First-principles data

When ZnFe3Hf2 [P63/mmc] is calculated with r2SCAN, the energy above hull is 59 meV/atom, the cohesive energy is 4.90 eV/atom, the states at Fermi level is 0.53 per eV per atom, the unenhanced Sommerfeld coefficient is 7.44 mJ/(mol K²), the density is 11.14 g/cm³ and the formation energy with spin-orbit coupling is -0.209 eV/atom.
When ZnRu4Nb3 [I4/mmm] is calculated with r2SCAN, the energy above hull is 0.0 meV/atom, the cohesive energy is 6.11 eV/atom, the states at Fermi level is 0.43 per eV per atom, the unenhanced Sommerfeld coefficient is 8.08 mJ/(mol K²) and the density is 10.27 g/cm³.
When pyrochlore Lu2Ge2O7 is calculated with r2SCAN, the vibrational entropy (50 K) is 15 J/(mol K), the vibrational entropy (100 K) is 50 J/(mol K), the vibrational entropy (200 K) is 129 J/(mol K), the vibrational entropy (298 K) is 200 J/(mol K), the vibrational entropy (600 K) is 362 J/(mol K) and the vibrational entropy (1000 K) is 494 J/(mol K).
We ran r²SCAN+U on Ni3Ag2F8 [C2/m] and found that its vibrational entropy (50 K) is 39 J/(mol K), its vibrational entropy (100 K) is 109 J/(mol K), its vibrational entropy (200 K) is 246 J/(mol K), its vibrational entropy (298 K) is 351 J/(mol K), its vibrational entropy (600 K) is 560 J/(mol K) and its vibrational entropy (1000 K) is 723 J/(mol K).
We ran PBEsol+DMFT on Al4Ni [R-3m] and found that its electronic heat capacity coefficient γ is 5.510 mJ/(mol K²).
We ran r²SCAN+rVV10 on amorphous Sn56In44 oxide (remark: a learned potential made the glass) and found that its vibrational entropy at 300 K is 2.49 k_B per atom and its zero-point energy is 65.5 meV/atom.
We ran r2SCAN on AlCuPdZr [P63mc] and found that its energy above hull is 28 meV/atom, its cohesive energy is 4.93 eV/atom, its states at Fermi level is 0.64 per eV per atom, its unenhanced Sommerfeld coefficient is 6.00 mJ/(mol K²) and its density is 7.35 g/cm³.
When Cu12PtNi3 [Im-3m] is calculated with PBEsol+DMFT, the electronic heat capacity coefficient γ is 25.15 mJ/(mol K²).
When TlSbTeSe [R3m] is calculated with r²SCAN+rVV10, the vibrational entropy (50 K) is 50.0 J/(mol K), the vibrational entropy (100 K) is 104.4 J/(mol K), the vibrational entropy (200 K) is 169.2 J/(mol K), the vibrational entropy (298 K) is 208.0 J/(mol K), the vibrational entropy (600 K) is 277.2 J/(mol K) and the vibrational entropy (1000 K) is 328.4 J/(mol K).
When BiAlAu [P4/nmm] is calculated with r2SCAN, the energy above hull is 126 meV/atom, the cohesive energy is 3.25 eV/atom, the states at Fermi level is 0.35 per eV per atom, the unenhanced Sommerfeld coefficient is 2.43 mJ/(mol K²), the density is 10.9 g/cm³ and the formation energy with spin-orbit coupling is -0.150 eV/atom.
When Cu3Sn with Sb on 2 of 10 Sn sites is calculated with r2SCAN, the volume change on forming from the elements is -9.97 %, the heat of formation is 0.0172 eV/atom and the energy above competing phases is 0.038 eV/atom.
When wurtzstannite CdCu2GeS4 is calculated with r2SCAN, the isochoric heat capacity (50 K) is 56.8 J/(mol K), the isochoric heat capacity (100 K) is 109.6 J/(mol K), the isochoric heat capacity (200 K) is 163.2 J/(mol K), the isochoric heat capacity (298 K) is 181.6 J/(mol K), the isochoric heat capacity (600 K) is 194.4 J/(mol K) and the isochoric heat capacity (1000 K) is 197.6 J/(mol K).
When a-SiO0.211N1.193 is calculated with r²SCAN+rVV10 (remark: a learned potential made the glass), the vibrational entropy at 300 K is 1.21 k_B per atom and the zero-point energy is 111 meV/atom.
We ran r²SCAN+U on VCr2AlO6 [R3] and found that its isochoric heat capacity (50 K) is 7 J/(mol K), its isochoric heat capacity (100 K) is 41 J/(mol K), its isochoric heat capacity (200 K) is 124 J/(mol K), its isochoric heat capacity (298 K) is 174 J/(mol K), its isochoric heat capacity (600 K) is 226 J/(mol K) and its isochoric heat capacity (1000 K) is 241 J/(mol K).
We ran r²SCAN+rVV10 on ScPSe3 [R-3] and found that its energy above hull is 105 meV/atom, its cohesive energy is 4.09 eV/atom, its states at Fermi level is 0.40 per eV per atom, its unenhanced Sommerfeld coefficient is 4.70 mJ/(mol K²) and its density is 4.37 g/cm³.
We ran r2SCAN on SnCa2O4 [Pbam] and found that its vibrational entropy (50 K) is 4.9 J/(mol K), its vibrational entropy (100 K) is 25.9 J/(mol K), its vibrational entropy (200 K) is 81.2 J/(mol K), its vibrational entropy (298 K) is 131.6 J/(mol K), its vibrational entropy (600 K) is 238.7 J/(mol K) and its vibrational entropy (1000 K) is 324.8 J/(mol K). As measured, SnCa2O4 (Pbam) has a standard entropy of 128.3 J/(mol K) (298 K).